Simulation summary

Q: What does HSE06+SOC give for the junction between GeSn (Sn content 12.5%) and Si₀.₀₆₂₅Ge₀.₈₄₃₇₅Sn₀.₀₉₃₇₅, strained to Ge₀.₉Sn₀.₁ (001)?
A: The conduction band lineup (Si₀.₀₆₂₅Ge₀.₈₄₃₇₅Sn₀.₀₉₃₇₅ measured from Ge₀.₈₇₅Sn₀.₁₂₅) is 0.128 eV, the valence band lineup (Ge₀.₈₇₅Sn₀.₁₂₅ measured from Si₀.₀₆₂₅Ge₀.₈₄₃₇₅Sn₀.₀₉₃₇₅) is 0.0751 eV, the computed band gap of Ge₀.₈₇₅Sn₀.₁₂₅ is 0.259 eV and the computed band gap of Si₀.₀₆₂₅Ge₀.₈₄₃₇₅Sn₀.₀₉₃₇₅ is 0.462 eV.

Task: estimate the a dielectric-dependent hybrid+SOC result for the junction between β-(Al0.25Ga0.75)2O3 and β-(Al0.75In0.25)2O3, strained to β-(Al0.75In0.25)2O3 (2̄01).
Answer: conduction band lineup (β-(Al0.75In0.25)2O3 measured from β-(Al0.25Ga0.75)2O3) 0.667 eV, computed band gap of β-(Al0.25Ga0.75)2O3 5.359 eV and computed band gap of β-(Al0.75In0.25)2O3 6.111 eV

Q: What does HSE06+SOC give for the junction between Al₀.₃₇₅Ga₀.₆₂₅As₀.₈₁₂₅P₀.₁₈₇₅ and Al₀.₅₆₂₅Ga₀.₄₃₇₅As₀.₆₈₇₅P₀.₃₁₂₅, strained to GaAs (001)?
A: The conduction band lineup (Al₀.₅₆₂₅Ga₀.₄₃₇₅As₀.₆₈₇₅P₀.₃₁₂₅ measured from Al₀.₃₇₅Ga₀.₆₂₅As₀.₈₁₂₅P₀.₁₈₇₅) is -0.146 eV, the valence band lineup (Al₀.₃₇₅Ga₀.₆₂₅As₀.₈₁₂₅P₀.₁₈₇₅ measured from Al₀.₅₆₂₅Ga₀.₄₃₇₅As₀.₆₈₇₅P₀.₃₁₂₅) is 0.152 eV, the computed band gap of Al₀.₃₇₅Ga₀.₆₂₅As₀.₈₁₂₅P₀.₁₈₇₅ is 1.884 eV and the computed band gap of Al₀.₅₆₂₅Ga₀.₄₃₇₅As₀.₆₈₇₅P₀.₃₁₂₅ is 1.890 eV.

Task: estimate the HSE06+SOC result for the junction between GaN and In₀.₁₂₅Al₀.₅₆₂₅Ga₀.₃₁₂₅N, strained to GaN (0001).
Answer: conduction band lineup (In₀.₁₂₅Al₀.₅₆₂₅Ga₀.₃₁₂₅N measured from GaN) 0.235 eV, computed band gap of GaN 3.223 eV and computed band gap of In₀.₁₂₅Al₀.₅₆₂₅Ga₀.₃₁₂₅N 3.778 eV

Task: estimate the HSE06+SOC result for In0.875Ga0.125As/GaAs0.5625Sb0.4375 on InP(001).
Answer: conduction band lineup (GaAs₀.₅₆₂₅Sb₀.₄₃₇₅ measured from In₀.₈₇₅Ga₀.₁₂₅As) 0.560 eV, valence band lineup (In₀.₈₇₅Ga₀.₁₂₅As measured from GaAs₀.₅₆₂₅Sb₀.₄₃₇₅) -0.239 eV, computed band gap of In₀.₈₇₅Ga₀.₁₂₅As 0.369 eV and computed band gap of GaAs₀.₅₆₂₅Sb₀.₄₃₇₅ 0.690 eV

Q: What does HSE06+SOC give for the junction between SiGe (Ge content 31.25%) and Ge, strained to Si₀.₂₅Ge₀.₇₅ (001)?
A: The conduction band lineup (Ge measured from Si₀.₆₈₇₅Ge₀.₃₁₂₅) is 0.476 eV, the valence band lineup (Si₀.₆₈₇₅Ge₀.₃₁₂₅ measured from Ge) is -0.503 eV, the computed band gap of Si₀.₆₈₇₅Ge₀.₃₁₂₅ is 0.730 eV and the computed band gap of Ge is 0.704 eV.

Task: estimate the HSE06+SOC result for the junction between SiGe (Ge content 25%) and SiGe (Ge content 6.25%), strained to Si₀.₇₅Ge₀.₂₅ (110).
Answer: conduction band lineup (Si₀.₉₃₇₅Ge₀.₀₆₂₅ measured from Si₀.₇₅Ge₀.₂₅) -0.100 eV, valence band lineup (Si₀.₇₅Ge₀.₂₅ measured from Si₀.₉₃₇₅Ge₀.₀₆₂₅) 0.120 eV, computed band gap of Si₀.₇₅Ge₀.₂₅ 1.035 eV and computed band gap of Si₀.₉₃₇₅Ge₀.₀₆₂₅ 1.055 eV

Task: estimate the HSE06+SOC result for the junction between InGaSb (In content 12.5%) and GaSb, strained to GaSb (001).
Answer: conduction band lineup (GaSb measured from In₀.₁₂₅Ga₀.₈₇₅Sb) 0.085 eV, valence band lineup (In₀.₁₂₅Ga₀.₈₇₅Sb measured from GaSb) 0.052 eV, computed band gap of In₀.₁₂₅Ga₀.₈₇₅Sb 0.453 eV and computed band gap of GaSb 0.589 eV

Q: What does HSE06+SOC give for the junction between Ge and Zn₀.₈₁₂₅Mg₀.₁₈₇₅S₀.₈₇₅Te₀.₁₂₅, strained to GaAs (110) (remark: this method failed a lab check: barrier for electrons)?
A: The conduction band lineup (Zn₀.₈₁₂₅Mg₀.₁₈₇₅S₀.₈₇₅Te₀.₁₂₅ measured from Ge) is 0.068 eV.

Task: estimate the HSE06+SOC result for the junction between Ge and SiGe (Ge content 50%), strained to Si₀.₀₉₃₇₅Ge₀.₉₀₆₂₅ (001).
Answer: conduction band lineup (Si₀.₅Ge₀.₅ measured from Ge) -0.322 eV, valence band lineup (Ge measured from Si₀.₅Ge₀.₅) 0.338 eV, computed band gap of Ge 0.712 eV and computed band gap of Si₀.₅Ge₀.₅ 0.727 eV

Task: estimate the HSE06+SOC result for the junction between In₀.₂₅Al₀.₇₅As₀.₈₁₂₅P₀.₁₈₇₅ and In₀.₅Ga₀.₅As₀.₀₆₂₅P₀.₉₃₇₅, strained to GaAs (001).
Answer: conduction band lineup (In₀.₅Ga₀.₅As₀.₀₆₂₅P₀.₉₃₇₅ measured from In₀.₂₅Al₀.₇₅As₀.₈₁₂₅P₀.₁₈₇₅) -0.0197 eV, valence band lineup (In₀.₂₅Al₀.₇₅As₀.₈₁₂₅P₀.₁₈₇₅ measured from In₀.₅Ga₀.₅As₀.₀₆₂₅P₀.₉₃₇₅) 0.0207 eV, computed band gap of In₀.₂₅Al₀.₇₅As₀.₈₁₂₅P₀.₁₈₇₅ 1.85 eV and computed band gap of In₀.₅Ga₀.₅As₀.₀₆₂₅P₀.₉₃₇₅ 1.86 eV

Task: estimate the HSE06+SOC result for ZnO/Mg0.25Cd0.0625Zn0.6875O on GaN(0001).
Answer: conduction band lineup (Mg₀.₂₅Cd₀.₀₆₂₅Zn₀.₆₈₇₅O measured from ZnO) 0.146 eV, computed band gap of ZnO 2.459 eV and computed band gap of Mg₀.₂₅Cd₀.₀₆₂₅Zn₀.₆₈₇₅O 2.854 eV

Task: estimate the HSE06+SOC result for the junction between In₀.₁₈₇₅Ga₀.₈₁₂₅As₀.₅P₀.₅ and GaAs, strained to GaAs (001).
Answer: conduction band lineup (GaAs measured from In₀.₁₈₇₅Ga₀.₈₁₂₅As₀.₅P₀.₅) -0.097 eV, valence band lineup (In₀.₁₈₇₅Ga₀.₈₁₂₅As₀.₅P₀.₅ measured from GaAs) -0.192 eV, computed band gap of In₀.₁₈₇₅Ga₀.₈₁₂₅As₀.₅P₀.₅ 1.594 eV and computed band gap of GaAs 1.304 eV

Q: What does HSE06+SOC give for In0.4375Al0.5625As/In0.5625Ga0.4375As0.75Sb0.25 on InP(001)?
A: The conduction band lineup (In₀.₅₆₂₅Ga₀.₄₃₇₅As₀.₇₅Sb₀.₂₅ measured from In₀.₄₃₇₅Al₀.₅₆₂₅As) is -0.516 eV, the valence band lineup (In₀.₄₃₇₅Al₀.₅₆₂₅As measured from In₀.₅₆₂₅Ga₀.₄₃₇₅As₀.₇₅Sb₀.₂₅) is -0.639 eV, the computed band gap of In₀.₄₃₇₅Al₀.₅₆₂₅As is 1.528 eV and the computed band gap of In₀.₅₆₂₅Ga₀.₄₃₇₅As₀.₇₅Sb₀.₂₅ is 0.372 eV.

Q: What does HSE06+SOC give for In0.8125Ga0.1875As/In0.5Al0.5As on In0.625Al0.375As(001)?
A: The conduction band lineup (In₀.₅Al₀.₅As measured from In₀.₈₁₂₅Ga₀.₁₈₇₅As) is 0.631 eV, the valence band lineup (In₀.₈₁₂₅Ga₀.₁₈₇₅As measured from In₀.₅Al₀.₅As) is 0.309 eV, the computed band gap of In₀.₈₁₂₅Ga₀.₁₈₇₅As is 0.412 eV and the computed band gap of In₀.₅Al₀.₅As is 1.35 eV.

Q: What does HSE06+SOC give for the junction between CdMgS (Cd content 31.25%) and AlGaAs (Al content 43.75%), strained to Ge (110) (remark: this method failed a lab check: barrier for electrons)?
A: The conduction band lineup (Al₀.₄₃₇₅Ga₀.₅₆₂₅As measured from Cd₀.₃₁₂₅Mg₀.₆₈₇₅S) is 0.382 eV.

Q: What does a dielectric-dependent hybrid+SOC give for the junction between β-Al₀.₇₅In₀.₂₅GaO₃ and β-(Al₀.₂₅Ga₀.₇₅)₂O₃, strained to β-Ga₂O₃ (001)?
A: The conduction band lineup (β-(Al0.25Ga0.75)2O3 measured from β-Al0.75In0.25GaO3) is -0.0521 eV, the computed band gap of β-Al₀.₇₅In₀.₂₅GaO₃ is 5.50 eV and the computed band gap of β-(Al0.25Ga0.75)2O3 is 5.39 eV.

Task: estimate the HSE06+SOC result for the junction between Ge and AlAsP (P content 50%), strained to Ge (110) (remark: this method failed a lab check: barrier for electrons).
Answer: conduction band lineup (AlAs₀.₅P₀.₅ measured from Ge) -0.146 eV

Q: What does HSE06+SOC give for the junction between In₀.₃₇₅Ga₀.₆₂₅As₀.₈₁₂₅Sb₀.₁₈₇₅ and Al₀.₅Ga₀.₅As₀.₅₆₂₅Sb₀.₄₃₇₅, strained to InP (001)?
A: The conduction band lineup (Al₀.₅Ga₀.₅As₀.₅₆₂₅Sb₀.₄₃₇₅ measured from In₀.₃₇₅Ga₀.₆₂₅As₀.₈₁₂₅Sb₀.₁₈₇₅) is 0.796 eV, the valence band lineup (In₀.₃₇₅Ga₀.₆₂₅As₀.₈₁₂₅Sb₀.₁₈₇₅ measured from Al₀.₅Ga₀.₅As₀.₅₆₂₅Sb₀.₄₃₇₅) is 0.0668 eV, the computed band gap of In₀.₃₇₅Ga₀.₆₂₅As₀.₈₁₂₅Sb₀.₁₈₇₅ is 0.505 eV and the computed band gap of Al₀.₅Ga₀.₅As₀.₅₆₂₅Sb₀.₄₃₇₅ is 1.37 eV.

Q: What does a dielectric-dependent hybrid+SOC give for the junction between KNbO₃ and NaTaO₃, strained to SrTiO₃ (001) (remark: this method failed a lab check: barrier for electrons)?
A: The conduction band lineup (NaTaO₃ measured from KNbO₃) is 1.130 eV.

Q: What does HSE06+SOC give for the junction between Al₀.₂₅Ga₀.₇₅As₀.₇₅Sb₀.₂₅ and In₀.₁₂₅Al₀.₁₂₅Ga₀.₇₅As, strained to GaAs (001)?
A: The conduction band lineup (In₀.₁₂₅Al₀.₁₂₅Ga₀.₇₅As measured from Al₀.₂₅Ga₀.₇₅As₀.₇₅Sb₀.₂₅) is -0.282 eV, the valence band lineup (Al₀.₂₅Ga₀.₇₅As₀.₇₅Sb₀.₂₅ measured from In₀.₁₂₅Al₀.₁₂₅Ga₀.₇₅As) is 0.296 eV, the computed band gap of Al₀.₂₅Ga₀.₇₅As₀.₇₅Sb₀.₂₅ is 1.27 eV and the computed band gap of In₀.₁₂₅Al₀.₁₂₅Ga₀.₇₅As is 1.28 eV.

Q: What does HSE06+SOC give for the junction between AlAsP (P content 50%) and In₀.₅₆₂₅Ga₀.₄₃₇₅As₀.₃₇₅P₀.₆₂₅, strained to GaAs (001)?
A: The conduction band lineup (In₀.₅₆₂₅Ga₀.₄₃₇₅As₀.₃₇₅P₀.₆₂₅ measured from AlAs₀.₅P₀.₅) is -0.001 eV, the valence band lineup (AlAs₀.₅P₀.₅ measured from In₀.₅₆₂₅Ga₀.₄₃₇₅As₀.₃₇₅P₀.₆₂₅) is -0.556 eV, the computed band gap of AlAs₀.₅P₀.₅ is 1.923 eV and the computed band gap of In₀.₅₆₂₅Ga₀.₄₃₇₅As₀.₃₇₅P₀.₆₂₅ is 1.367 eV.

Q: What does a dielectric-dependent hybrid+SOC give for the junction between LaGaO₃ and KTaO₃, strained to KTaO₃ (001) (remark: this method failed a lab check: barrier for electrons)?
A: The conduction band lineup (KTaO₃ measured from LaGaO₃) is -1.746 eV.

Q: What does HSE06+SOC give for AlAs0.6875P0.3125/AlAs0.3125P0.6875 on GaAs(001)?
A: The conduction band lineup (AlAs₀.₃₁₂₅P₀.₆₈₇₅ measured from AlAs₀.₆₈₇₅P₀.₃₁₂₅) is -0.165 eV, the valence band lineup (AlAs₀.₆₈₇₅P₀.₃₁₂₅ measured from AlAs₀.₃₁₂₅P₀.₆₈₇₅) is 0.116 eV, the computed band gap of AlAs₀.₆₈₇₅P₀.₃₁₂₅ is 1.930 eV and the computed band gap of AlAs₀.₃₁₂₅P₀.₆₈₇₅ is 1.880 eV.

Task: estimate the a dielectric-dependent hybrid+SOC result for the junction between KTaO₃ and CaZr₀.₇₅Hf₀.₂₅O₃, strained to Ba₀.₅Pb₀.₅SnO₃ (001) (remark: this method failed a lab check: barrier for electrons).
Answer: conduction band lineup (CaZr₀.₇₅Hf₀.₂₅O₃ measured from KTaO₃) 2.041 eV

Q: What does HSE06+SOC give for the junction between HgMgS (Hg content 50%) and HgZnSe (Hg content 12.5%), strained to InP (001)?
A: The conduction band lineup (Hg₀.₁₂₅Zn₀.₈₇₅Se measured from Hg₀.₅Mg₀.₅S) is 0.377 eV, the valence band lineup (Hg₀.₅Mg₀.₅S measured from Hg₀.₁₂₅Zn₀.₈₇₅Se) is -0.683 eV, the computed band gap of Hg₀.₅Mg₀.₅S is 1.959 eV and the computed band gap of Hg₀.₁₂₅Zn₀.₈₇₅Se is 1.653 eV.

Q: What does HSE06+SOC give for the junction between CdSSe (Se content 50%) and AlAs₀.₁₈₇₅P₀.₂₅Sb₀.₅₆₂₅, strained to InP (110) (remark: this method failed a lab check: barrier for electrons)?
A: The conduction band lineup (AlAs₀.₁₈₇₅P₀.₂₅Sb₀.₅₆₂₅ measured from CdS₀.₅Se₀.₅) is 0.928 eV.

Task: estimate the HSE06+SOC result for the junction between ZnTe and CdSe, strained to GaSb (001).
Answer: conduction band lineup (CdSe measured from ZnTe) -1.348 eV, valence band lineup (ZnTe measured from CdSe) 0.777 eV, computed band gap of ZnTe 1.959 eV and computed band gap of CdSe 1.388 eV
As measured, the interface of ZnTe with CdSe has a conduction band offset of 1.35 eV (ZnTe's edge is the higher, film) and a valence band offset of 0.64 eV (ZnTe's edge is the higher, film).

Task: estimate the a dielectric-dependent hybrid+SOC result for the junction between β-(Al₀.₆₂₅Ga₀.₃₇₅)₂O₃ and β-Al₀.₂₅In₀.₅Ga₁.₂₅O₃, strained to β-Ga₂O₃ (010).
Answer: conduction band lineup (β-Al0.25In0.5Ga1.25O3 measured from β-(Al0.625Ga0.375)2O3) -1.574 eV, computed band gap of β-(Al0.625Ga0.375)2O3 6.367 eV and computed band gap of β-Al₀.₂₅In₀.₅Ga₁.₂₅O₃ 4.582 eV

Task: estimate the HSE06+SOC result for the junction between GaPSb (Sb content 68.75%) and InAlP (In content 6.25%), strained to In₀.₀₈₂Ga₀.₉₁₈As (001).
Answer: conduction band lineup (In₀.₀₆₂₅Al₀.₉₃₇₅P measured from GaP₀.₃₁₂₅Sb₀.₆₈₇₅) -0.510 eV and computed band gap of In₀.₀₆₂₅Al₀.₉₃₇₅P 1.87 eV

Q: What does HSE06+SOC give for the junction between InAs and InAlAs (In content 75%), strained to InAs (001)?
A: The conduction band lineup (In₀.₇₅Al₀.₂₅As measured from InAs) is 0.315 eV, the valence band lineup (InAs measured from In₀.₇₅Al₀.₂₅As) is 0.0594 eV, the computed band gap of InAs is 0.300 eV and the computed band gap of In₀.₇₅Al₀.₂₅As is 0.674 eV.

Task: estimate the a dielectric-dependent hybrid+SOC result for the junction between BiAl₀.₇₅Lu₀.₂₅O₃ and KNb₀.₂₅Sb₀.₇₅O₃, strained to BiAl₀.₇₅Lu₀.₂₅O₃ (001) (remark: this method failed a lab check: barrier for electrons).
Answer: conduction band lineup (KNb₀.₂₅Sb₀.₇₅O₃ measured from BiAl₀.₇₅Lu₀.₂₅O₃) -0.481 eV